Computed values

Q: What does harmonic phonons (r2SCAN+U+rVV10, with PBEsol+U's Born charges) give for orthorhombic copper metagermanate (CuGeO3)?
A: The ratio of upper to lower edge of the lowest phonon band gap (r2SCAN+U, 1 if no gap) is 1.12, the zero-point vibrational energy (ZPVE) calculated with r2SCAN+U is 73.2 meV per atom, the lattice vibrational entropy at 298 K from r²SCAN+U harmonic phonons is 97.0 J/(mol K) and the r2SCAN+U harmonic constant-volume heat capacity at 298 K is 90.5 J/(mol K).

Q: What does PBEsol+DMFT give for Ni2PdSe4 (No. 65)?
A: The γ is 14.721 mJ/(mol K²).

Q: What does PBEsol+DMFT give for IrRh2Al3 (No. 123)?
A: The γ is 3.282 mJ/(mol K²).

Task: estimate the r2SCAN+rVV10 result for amorphous Zr79Ba21 oxide (remark: a learned potential made the glass).
Answer: lattice vibrational entropy at room temperature 2.53 k_B per atom and zero-point vibrational energy 63.4 meV per atom

Q: What does r2SCAN+U give for Cu3MnO6 (No. 14)?
A: The hull distance is 105 meV per atom, the Fermi-level density of states is 0.20 per eV per atom, the bare Sommerfeld coefficient is 4.8 mJ/(mol K²) and the theoretical density is 5.90 g/cc.

Q: What does PBEsol+DMFT give for ScHfIrCo (No. 216) ((110) plane strained biaxially by -1%)?
A: The γ is 14.004 mJ/(mol K²).

Task: estimate the PBEsol+DMFT result for LuTiZr6 (No. 187).
Answer: γ 14.680 mJ/(mol K²)

Task: estimate the r²SCAN result for CaRhIrSn2 (No. 129).
Answer: hull distance 11 meV per atom, cohesive energy per atom 4.83 eV atom⁻¹, Fermi-level density of states 0.44 per eV per atom, bare Sommerfeld coefficient 5.15 mJ/(mol K²), theoretical density 8.87 g/cc and formation energy with SOC -0.585 eV atom⁻¹

Q: What does r²SCAN give for CaN2 (C2/c)?
A: The hull distance is 0.0 meV per atom, the cohesive energy per atom is 4.53 eV atom⁻¹, the Fermi-level density of states is 0.17 per eV per atom, the bare Sommerfeld coefficient is 1.17 mJ/(mol K²) and the theoretical density is 2.92 g/cc.

Q: What does r²SCAN give for LaIr2GaSi (No. 129)?
A: The hull distance is 0.0 meV per atom, the cohesive energy per atom is 6.15 eV atom⁻¹, the Fermi-level density of states is 0.62 per eV per atom, the bare Sommerfeld coefficient is 7.35 mJ/(mol K²), the theoretical density is 11.38 g/cc and the formation energy with SOC is -1.002 eV atom⁻¹.

Task: estimate the r²SCAN result for Cu7In3 with Ag substituted for 6 of the 28 Cu atoms and Pb for 5 of the 12 In atoms (remark: it fails the test of stability).
Answer: volumetric change from elements to compound -6.85 %, heat of formation (ΔH_form) 0.0641 eV/atom and energy above competing phases 0.0899 eV/atom

Q: What does r²SCAN give for Hf2Ni3Zn (P4mm)?
A: The hull distance is 72 meV per atom, the cohesive energy per atom is 5.09 eV atom⁻¹, the Fermi-level density of states is 0.40 per eV per atom, the bare Sommerfeld coefficient is 5.64 mJ/(mol K²), the theoretical density is 11.42 g/cc and the formation energy with SOC is -0.404 eV atom⁻¹.